triclinic ThP₂O₇ (P1̄, #2) by r2SCAN => magnetic moment per formula unit 0.00 μB
monoclinic Cu₂CoSiO₅ (P2₁, #4) by r2SCAN+U => total spin moment 0.00 μB per formula unit
Hf2FeN (P63/mmc) by WC (remark: another spin order may be lower) => magnetic moment per formula unit 0.70 μB
triclinic TiSn₇O₈(SO₄)₈ (P1̄, #2) by r2SCANh => total magnetic moment 0.00 μB per formula unit